DFT results

r2SCAN with HSE06 band edges gives gallium nitride (0001) with a PtTe overlayer (remark: this method failed its lab check) an n-SBH of 0.22 eV and a p-SBH of 2.93 eV.
r2SCAN+rVV10 gives the hafnium oxide (100) [Pca2_1]/Sb2Te2Se(0001) [R-3m] interface a work of separation of 0.268 J/m², a shortest nearest-neighbour distance across the interface of 3.12 angstrom and an interface dipole Δ of 0.299 eV.
r2SCAN predicts that Sr3Sc2O5Cl2 [I4/mmm] has an absolute value of eQV_zz/h at the chlorine nucleus of 2.28 MHz and a max. NQR freq. (Cl) of 1.14 MHz.
r2SCAN predicts that hexagonal vanadium copper antimonide V2Cu3Sb4 [P6_3/mmc] has an elastic modulus c11 of 179 GPa, an elastic modulus c12 of 66.2 GPa, an elastic modulus c13 of 50.3 GPa, an elastic modulus c33 of 186 GPa and an elastic modulus c44 of 45.2 GPa.
r2SCAN predicts that 119Sn Mössbauer spectroscopy of tetragonal ordered CaNi2Sn0.5Ge1.5 [P-4m2] has a Sn Mössbauer isomer shift with respect to CaSnO3 or SnO2 of 1.70 mm/s, a quadrupole splitting (QS) at the Sn site of 1.38 mm/s, a principal EFG component Vzz at the Sn site of -16.6 ×10²¹ V/m² and an electric field gradient asymmetry η at the tin nucleus of 0.00.
r2SCAN predicts that rhombohedral intermetallic Ca2Pd3Sn [R-3m] has an interband imaginary permittivity ε″ at 3 eV of 6.6 and an interband imaginary permittivity ε″ at 5 eV of 6.7.
r2SCAN predicts that hexagonal intermetallic Ti2Mn3Ga [P6_3/mmc] has a shortest Mn–Mn distance of 2.41 angstrom, a first-neighbor distance r(Mn–Ga) of 2.51 angstrom and a first-neighbor distance r(Ti–Mn) of 2.90 angstrom.
SG4 gives rhombohedral In5BAlP7 [R3m] (remark: doubtful: it includes the strain energy of another functional's geometry) a formation energy of -0.04 eV per atom.